1. Th3ZrC4 in R-3m, (01-18) surface: DFT (r2SCAN) (remark: on (01−18), next to C and Th, at a higher saddle than the lowest, with the bond at 1.18 Å) r2SCAN TS energy for N2 dissociation relative to the gas-phase molecule and clean surface 0.47 eV